Simulation summary

CrSnO4 in P21/c / r2SCAN+U shifted to the HSE06 gap / principal refractive index at 589 nm (axis nearly normal to the ab plane) 2.76 / nb(589 nm) 2.91 / refractive index at 589 nm for light polarized at 3° to a 2.90
LiGe3P3 in Pmc2_1 / r2SCAN shifted to the HSE06 gap / n (E ∥ a, λ = 589 nm) 3.70 / nb(589 nm) 3.94 / refractive index for 589 nm light polarised parallel to the c-axis 3.72
Rb2PuO2Cl4 in C2/m / r2SCAN+rVV10 shifted to the HSE06 gap / refractive index at 589 nm for light polarized at 23° to a 1.78 / refractive index at 31° from [001] at a wavelength of 589 nm 1.79 / nb(589 nm) 1.82
Ag6Se2S in C2/c / r2SCAN shifted to the HSE06 gap / refractive index at 49° from [001] at a wavelength of 589 nm 3.16 / refractive index at 589 nm for light polarized at 37° to a 3.36 / nb(589 nm) 3.48
C16H14IN3O2 in P1 / r2SCAN+rVV10 shifted to the HSE06 gap / refractive index at 589 nm for light polarized at 16° to a 1.65 / n (λ = 589 nm, E at 20° to b) 1.92 / refractive index at 24° from [001] at a wavelength of 589 nm 2.11
C35H24N2O14Rh2 in P-1 / r2SCAN+rVV10 shifted to the HSE06 gap / n (λ = 589 nm, E at 44° to b) 1.73 / refractive index at 38° from [001] at a wavelength of 589 nm 1.79 / refractive index at 589 nm for light polarized at 6° to a 2.12
nickel tantalum fluoride (NiTa2F12) in P-1 / r2SCAN+U+rVV10 shifted to the HSE06 gap / refractive index at 35° from [001] at a wavelength of 589 nm 1.58 / n (λ = 589 nm, E at 51° to b) 1.60 / refractive index at 589 nm for light polarized at 34° to a 1.60
rubidium bismuth protactinium oxide (Rb3BiPa2O9) in P-3m1 / r2SCAN shifted to the HSE06 gap / refractive index perpendicular to the c axis at 589 nm 2.18 / refractive index for 589 nm light polarised parallel to the c-axis 2.17
LiCrP2Se6 in C2 / r2SCAN+rVV10 shifted to the HSE06 gap / refractive index at 589 nm normal to the ab plane 2.71 / n (E ∥ a, λ = 589 nm) 3.27 / nb(589 nm) 3.28
calcium silver oxide (Ca2AgO3) in C2/m / r2SCAN shifted to the HSE06 gap / nb(589 nm) 0.74 / refractive index at 34° from [001] at a wavelength of 589 nm 1.96 / refractive index at 589 nm for light polarized at 22° to a 2.56
NiCr3O6 in R3 / r2SCAN+U shifted to the HSE06 gap / refractive index perpendicular to the c axis at 589 nm 2.29 / refractive index for 589 nm light polarised parallel to the c-axis 3.26
cesium strontium neptunium sulfide (Cs2Sr2NpS6) in C2/m / r2SCAN+rVV10 shifted to the HSE06 gap / refractive index at 13° from [001] at a wavelength of 589 nm 2.59 / refractive index at 589 nm for light polarized at 40° to a 2.94 / n (λ = 589 nm, E at 41° to b) 3.21